DFT results

Task: estimate the r²SCAN + SOC result for TiP4O12 in C2/c, monoclinic.
Answer: SOC-induced valence-band spin splitting 0.00 meV, VB spin-splitting coefficient α 0.00 eV Å, energy separation of the spin-split conduction bands 0.00 meV and coefficient α of the linear-in-k spin splitting in the conduction band 0.00 eV Å

Task: estimate the r²SCAN + SOC result for K2BePo2 in Ibam, orthorhombic.
Answer: SOC-induced valence-band spin splitting 0.00 meV, VB spin-splitting coefficient α 0.00 eV Å, energy separation of the spin-split conduction bands 0.00 meV and coefficient α of the linear-in-k spin splitting in the conduction band 0.00 eV Å

Q: What does r²SCAN + SOC give for ZnN4H8Cl2 in C2/m?
A: The SOC-induced valence-band spin splitting is 0.00 meV, the VB spin-splitting coefficient α is 0.00 eV Å, the energy separation of the spin-split conduction bands is 0.00 meV and the coefficient α of the linear-in-k spin splitting in the conduction band is 0.00 eV Å.

Task: estimate the r²SCAN + SOC result for Si2As2O7 in P-1, triclinic.
Answer: SOC-induced valence-band spin splitting 0.00 meV, VB spin-splitting coefficient α 0.00 eV Å, energy separation of the spin-split conduction bands 0.00 meV and coefficient α of the linear-in-k spin splitting in the conduction band 0.00 eV Å

Task: estimate the r²SCAN + SOC result for FrTlF2 in C2/m, monoclinic.
Answer: SOC-induced valence-band spin splitting 0.00 meV, VB spin-splitting coefficient α 0.00 eV Å, energy separation of the spin-split conduction bands 0.00 meV and coefficient α of the linear-in-k spin splitting in the conduction band 0.00 eV Å

Q: What does r²SCAN + SOC give for BaCo2O4 in Pmmn?
A: The SOC-induced valence-band spin splitting is 0.00 meV, the VB spin-splitting coefficient α is 0.00 eV Å, the energy separation of the spin-split conduction bands is 0.00 meV and the coefficient α of the linear-in-k spin splitting in the conduction band is 0.00 eV Å.

Q: What does r²SCAN + SOC give for CsLiAs in C2/m?
A: The SOC-induced valence-band spin splitting is 0.00 meV, the VB spin-splitting coefficient α is 0.00 eV Å, the energy separation of the spin-split conduction bands is 0.00 meV and the coefficient α of the linear-in-k spin splitting in the conduction band is 0.00 eV Å.

Q: What does r²SCAN + SOC give for Sr2AgBiO6 in P21/c, monoclinic?
A: The SOC-induced valence-band spin splitting is 0.00 meV, the VB spin-splitting coefficient α is 0.00 eV Å, the energy separation of the spin-split conduction bands is 0.00 meV and the coefficient α of the linear-in-k spin splitting in the conduction band is 0.00 eV Å.

Task: estimate the r²SCAN + SOC result for CsCuCl2 in R-3m, rhombohedral.
Answer: SOC-induced valence-band spin splitting 0.00 meV, VB spin-splitting coefficient α 0.00 eV Å, energy separation of the spin-split conduction bands 0.00 meV and coefficient α of the linear-in-k spin splitting in the conduction band 0.00 eV Å

Q: What does r²SCAN + SOC give for K2PbO3 in Pnma, orthorhombic?
A: The SOC-induced valence-band spin splitting is 0.00 meV, the VB spin-splitting coefficient α is 0.00 eV Å, the energy separation of the spin-split conduction bands is 0.00 meV and the coefficient α of the linear-in-k spin splitting in the conduction band is 0.00 eV Å.

Task: estimate the r²SCAN + SOC result for IO2 in P21/c, monoclinic.
Answer: SOC-induced valence-band spin splitting 0.00 meV, VB spin-splitting coefficient α 0.00 eV Å, energy separation of the spin-split conduction bands 0.00 meV and coefficient α of the linear-in-k spin splitting in the conduction band 0.00 eV Å

Task: estimate the r²SCAN + SOC result for C20H18N2O2S2 in P-1, triclinic.
Answer: SOC-induced valence-band spin splitting 0.00 meV, VB spin-splitting coefficient α 0.00 eV Å, energy separation of the spin-split conduction bands 0.00 meV and coefficient α of the linear-in-k spin splitting in the conduction band 0.00 eV Å